First-principles data

compound	symmetry	method	remark	result
CsK2Au3Sb2	R-3m	r2SCAN+rVV10	-	volume of the unit cell (hexagonal axes, Z = 3) 746.2 Å³
Ti4RuAlC2	P-6m2	MS1	-	cell volume V (8 atoms) 106.2 Å³; volume per atom 13.27 Å³
FePt$_4$Mn$_4$	I4/mmm	PBEsol	doubtful	cell volume V 229.4 Å³; number of atoms in the cell 18
Fe2PdCu	P4mm	r2SCAN	-	unit cell volume 50.88 Å³; number of atoms in the cell 4
ZrGeO$_4$	Cmmm	PBEsol	-	unit-cell volume 133.3 Å³; number of atoms in the cell 12
La6GaFeO2	Fm-3m	PBEsol	not the ground state	unit-cell volume 956.5 Å³; number of formula units Z 4; volume per atom 23.91 Å³
Sc4CoAs	Pnma	r2SCAN	-	conventional cell volume 465.8 Å³; number of atoms in the cell 24; volume per atom 19.41 Å³
orthorhombic perovskite CaCrO$_3$	-	r2SCAN+U	-	cell volume V 209.8 Å³; number of atoms in the cell 20
Cs$_2$TlVS$_4$	I-42m	PBE	-	unit cell volume (16 atoms) 543.8 Å³
Zr$_7$As$_8$	Fm-3m	r2SCAN+rVV10	-	unit cell volume (Z = 4) 1269 Å³
Y$_3$S$_4$	R3m	vdW-DF-cx	-	unit cell volume (hexagonal axes) 494.6 Å³; number of formula units Z 3
ordered Sn$_{0.125}$Si$_{0.875}$	Pmm2	r2SCAN	-	volume of the conventional unit cell 173.3 Å³; number of atoms in the cell 8
Ag$_2$GaAlO$_4$	P2/c	r2SCAN	-	cell volume V 183.7 Å³; number of atoms in the cell 16
Sr2Pt4CuAl3	P-4m2	r2SCAN	-	cell volume (10 atoms) 193.6 Å³
W$_5$Mo	C2/m	EAM (force field)	-	cell volume 190.5 Å³; number of atoms in the cell 12
HfTa$_2$C$_3$	P-3m1	PBE	-	unit cell volume 69.69 Å³; number of formula units Z 1